Computed values

formula & symmetry & system & theory & result \\
\hline
hexagonal Ga$_2$S$_3$ & - & substitutional Bi on the S site (site 3 of 3), substituted fraction x = 1/18 & LDA & theoretical electronic gap between occupied and empty levels 0.016 eV \\
stannite Cu$_2$CdSnS$_4$ & - & - & B3LYP & theoretical electronic gap between occupied and empty levels 1.271 eV \\
Fr$_2$NaTlCl$_6$ & #225 & neutral Tl antisite on the Na site, 40-atom host supercell & DD-PBE0 & theoretical electronic gap between occupied and empty levels 3.577 eV \\
CdHg2Te3 & I-4m2 & - & mBEEF & theoretical electronic gap between occupied and empty levels 0.000 eV \\
alpha-K$_3$NiO$_2$ & - & neutral H interstitial defect, 24-atom host supercell & HSE06 & theoretical electronic gap between occupied and empty levels 2.586 eV; net spin magnetic moment per cell 5 Bohr magnetons; largest on-site spin moment 1.403 Bohr magnetons \\